Within DFT (r2SCAN), W2N [P63/mmc] is found to have a cell volume V (Z = 2) of 72.96 Å³.
Within DFT (r2SCAN), Li3GaAl2O6 [Pna21] is found to have a cell volume V (Z = 4) of 493.0 Å³.
Pt3Te2 [No. 155] was studied in r2SCAN+rVV10, where its unit-cell volume (hexagonal axes) equals 313.9 Å³ and its number of atoms in the cell equals 15.
Within DFT (PBE), Cs6HgBi2 [No. 225] is found to have a unit cell volume (36 atoms) of 2112 Å³.
Sr2CoNbO6 [Fm-3m] was studied in DFT (r2SCAN), where its unit-cell volume (40 atoms) equals 469.0 Å³.
TbHO2 [P21/m] was studied in MACE-MPA-0 (machine-learned potential), where its unit-cell volume equals 92.28 Å³ and its number of atoms in the cell equals 8.
Within DFT (r2SCAN), WMn5 [F-43m] is found to have a unit-cell volume of 307.2 Å³ and a number of atoms in the cell of 24.
Within DFT (r2SCAN), rock-salt RbI [No. 225] is found to have a volume of the conventional unit cell (8 atoms) of 405.2 Å³.
Within DFT (r2SCAN), ThO2 [No. 136] is found to have a unit cell volume of 103.8 Å³, a number of atoms in the cell of 6 and a volume per atom of 17.30 Å³.
Mo6SbAs [Pm-3] was studied in DFT (r2SCAN), where its volume of the unit cell equals 126.6 Å³, its number of formula units Z equals 1 and its volume per atom equals 15.82 Å³.
Ag3FeBr2F6 [No. 5] was studied in r2SCAN+U, where its cell volume equals 414.5 Å³ and its number of atoms in the cell equals 24.
Within RPBE, CrB-type NbB is found to have a unit cell volume (Z = 4) of 93.04 Å³ and a volume per atom of 11.63 Å³.
Within rev-vdW-DF2, VNbSe4 [P-6m2] is found to have a volume of the conventional unit cell of 123.2 Å³ and a number of atoms in the cell of 6.
CaSnS3 [No. 62] was studied in HSE06+D3, where its unit cell volume (20 atoms) equals 407.2 Å³.
Within DFT (PBEsol), Ir3Co4Rh [No. 99] is found to have a unit cell volume (Z = 1) of 97.60 Å³.
TaMn2Ga [No. 225] was studied in MACE-MPA-0 (machine-learned potential), where its unit cell volume (Z = 4) equals 221.5 Å³.